DFT results

We ran r²SCAN+rVV10 on MgSc2S4 (100) with a Ca4As2O (001) overlayer and found that its shortest distance across the interface is 2.60 Å.
We ran r²SCAN+rVV10 on P3221 SiO2(01-11) on Fm-3m SrF2(110) and found that its shortest distance across the interface is 1.61 Å.
We ran r²SCAN+rVV10 on CuInO2 (01-12) with a NiB (111) overlayer and found that its shortest distance across the interface is 1.36 Å and its interfacial dipole is 0.66 eV.
We ran r²SCAN+rVV10 on Sr3SiO (010) with a Mo2C (111) overlayer and found that its shortest distance across the interface is 2.08 Å and its interfacial dipole is 1.89 eV.
When Im-3m Ta(110) on R-3m KNdS2(10-14) is calculated with r²SCAN+rVV10, the shortest distance across the interface is 2.51 Å and the interfacial dipole is 2.15 eV.
When NbP (001) with a Ni3P (110) overlayer is calculated with r²SCAN+rVV10, the shortest distance across the interface is 2.33 Å.
When Rb2HgO2 (110) with a trigonal GeO2 (10-10) overlayer is calculated with r²SCAN+rVV10, the shortest distance across the interface is 1.72 Å.
When Pbcn W2C(101) on P-3m1 Pr2O2Se(0001) is calculated with r²SCAN+rVV10, the shortest distance across the interface is 1.98 Å and the interfacial dipole is 1.75 eV.
When Fm-3m Co2MnSi(110) on C2/c Ba2ZnO3(001) is calculated with r²SCAN+rVV10, the shortest distance across the interface is 1.74 Å and the interfacial dipole is 2.68 eV.
When Fm-3m TiN(100) on Fm-3m CaO(100) is calculated with r²SCAN+rVV10, the shortest distance across the interface is 2.12 Å and the interfacial dipole is 1.32 eV.
We ran r²SCAN+rVV10 on Sr2Si (100) with a Mg (10-10) overlayer and found that its shortest distance across the interface is 3.01 Å and its interfacial dipole is 1.88 eV.
When Nb2O5 (100) with a CuAl2 (110) overlayer is calculated with r²SCAN+rVV10, the shortest distance across the interface is 1.77 Å and the interfacial dipole is -0.46 eV.